Computed values

ErCo2Si2 [I4/mmm] / PBEsol+SOC (remark: other calculations of this phase find no net moment) / total magnetic moment per formula unit 2.46 μB
KBaRhMoO$_6$ [F$\bar{4}$3m, No. 216] / DFT (r2SCAN) / total spin moment 0.00 μB per formula unit